r²SCAN+SOC gives tetragonal silver zinc gallium telluride AgZn2GaTe4 (space group I-42m) a undoped conductivity over relaxation time (a, 600 K) of 0.00010 ×10¹⁸ per Ω m s, a undoped conductivity over relaxation time (a, 900 K) of 0.0058 ×10¹⁸ per Ω m s, a undoped conductivity over relaxation time (c, 600 K) of 0.00011 ×10¹⁸ per Ω m s and a undoped conductivity over relaxation time (c, 900 K) of 0.0058 ×10¹⁸ per Ω m s.
HSE06+SOC gives kesterite Ag2ZnGeSe4 a undoped conductivity over relaxation time (a, 900 K) of 0.0024 ×10¹⁸ per Ω m s and a undoped conductivity over relaxation time (c, 900 K) of 0.0025 ×10¹⁸ per Ω m s.